ordered GaAs0.5Sb0.5 (space group Pmm2) by GGA-PBEsol → lowest optical phonon frequency at Γ (imaginary shown as negative) 42.97 cm^-1, direction-averaged CLTE at 300 K 6.026 ×10⁻⁶ K⁻¹, Grüneisen coefficient at a temperature of 300 K 0.693, isobaric heat capacity at 300 K 47.30 J/(mol K), 298.15 K entropy 72.92 J/(mol K)